Within r²SCAN, YAg (space group Cmcm) is found to have an E_hull of 25 meV per atom, a cohesive energy of 3.79 eV per atom, a N(EF) of 0.88 per eV per atom, a band value of the electronic specific heat coefficient of 4.16 mJ/(mol K²) and a density of 6.63 g/cm³.
Co2Ni2Pt7 (space group P-1) was studied in r²SCAN, where its E_hull equals 29 meV per atom, its cohesive energy equals 5.43 eV per atom, its N(EF) equals 0.79 per eV per atom, its band value of the electronic specific heat coefficient equals 20.5 mJ/(mol K²), its density equals 17.35 g/cm³ and its formation energy with SOC equals -0.101 eV per atom.
Y3Al2Sn2 (space group Immm) was studied in r²SCAN, where its E_hull equals 58 meV per atom, its cohesive energy equals 4.40 eV per atom, its N(EF) equals 0.59 per eV per atom, its band value of the electronic specific heat coefficient equals 9.80 mJ/(mol K²), its density equals 5.21 g/cm³ and its formation energy with SOC equals -0.680 eV per atom.
La2CuAs3O (space group Pnma) was studied in r²SCAN, where its E_hull equals 0.0 meV per atom, its cohesive energy equals 4.97 eV per atom, its N(EF) equals 0.10 per eV per atom, its band value of the electronic specific heat coefficient equals 1.68 mJ/(mol K²) and its density equals 6.48 g/cm³.
NiCu2Au8 (space group C2/m) was studied in r²SCAN, where its E_hull equals 44 meV per atom, its cohesive energy equals 3.60 eV per atom, its N(EF) equals 0.37 per eV per atom, its band value of the electronic specific heat coefficient equals 9.5 mJ/(mol K²), its density equals 16.74 g/cm³ and its formation energy with SOC equals 0.008 eV per atom.
V2CrB6 (space group P6/mmm) was studied in r²SCAN, where its E_hull equals 6 meV per atom, its cohesive energy equals 6.18 eV per atom, its N(EF) equals 0.40 per eV per atom, its band value of the electronic specific heat coefficient equals 8.46 mJ/(mol K²) and its density equals 5.20 g/cm³.
Within r²SCAN, Sc6AgTe2 (space group Pnma) is found to have an E_hull of 6 meV per atom, a cohesive energy of 4.18 eV per atom, a N(EF) of 0.83 per eV per atom, a band value of the electronic specific heat coefficient of 17.73 mJ/(mol K²), a density of 4.95 g/cm³ and a formation energy with SOC of -0.672 eV per atom.
Within r²SCAN, Sr2AuGa7 (space group P-4m2) is found to have an E_hull of 20 meV per atom, a cohesive energy of 3.20 eV per atom, a N(EF) of 0.24 per eV per atom, a band value of the electronic specific heat coefficient of 5.6 mJ/(mol K²), a density of 6.82 g/cm³ and a formation energy with SOC of -0.520 eV per atom.
Sr4Ag2Ga (space group R-3m) was studied in r²SCAN, where its E_hull equals 66 meV per atom, its cohesive energy equals 2.50 eV per atom, its N(EF) equals 0.62 per eV per atom, its band value of the electronic specific heat coefficient equals 10.22 mJ/(mol K²) and its density equals 4.49 g/cm³.
Within r²SCAN, Co3Ni12Al (space group P4/mmm) is found to have an E_hull of 23 meV per atom, a cohesive energy of 4.69 eV per atom, a N(EF) of 0.87 per eV per atom, a band value of the electronic specific heat coefficient of 32.6 mJ/(mol K²) and a density of 8.80 g/cm³.
Within r²SCAN, BaGe6 (space group Cmcm) is found to have an E_hull of 91 meV per atom, a cohesive energy of 3.80 eV per atom, a N(EF) of 0.31 per eV per atom, a band value of the electronic specific heat coefficient of 5.18 mJ/(mol K²) and a density of 5.89 g/cm³.
Within r²SCAN, TaAu5 (space group P-62m) is found to have an E_hull of 24 meV per atom, a cohesive energy of 4.21 eV per atom, a N(EF) of 0.32 per eV per atom, a band value of the electronic specific heat coefficient of 4.56 mJ/(mol K²), a density of 18.62 g/cm³ and a formation energy with SOC of -0.052 eV per atom.
Ni2Pt2Cu (space group Immm) was studied in r²SCAN, where its E_hull equals 94 meV per atom, its cohesive energy equals 4.95 eV per atom, its N(EF) equals 0.75 per eV per atom, its band value of the electronic specific heat coefficient equals 8.80 mJ/(mol K²), its density equals 14.66 g/cm³ and its formation energy with SOC equals -0.037 eV per atom.
Within r²SCAN, CaMgAg6 (space group Pmm2) is found to have an E_hull of 39 meV per atom, a cohesive energy of 2.77 eV per atom, a N(EF) of 0.31 per eV per atom, a band value of the electronic specific heat coefficient of 5.84 mJ/(mol K²) and a density of 7.81 g/cm³.
Within r2SCAN+U+rVV10, Cs2Mn2Cl7 (space group Cmmm) is found to have an E_hull of 103 meV per atom, a N(EF) of 0.07 per eV per atom, a band value of the electronic specific heat coefficient of 1.9 mJ/(mol K²) and a density of 3.13 g/cm³.
Within r²SCAN, CaIr4B4 (space group P42/n) is found to have an E_hull of 0.0 meV per atom, a cohesive energy of 6.70 eV per atom, a N(EF) of 0.51 per eV per atom, a band value of the electronic specific heat coefficient of 10.71 mJ/(mol K²), a density of 12.37 g/cm³ and a formation energy with SOC of -0.536 eV per atom.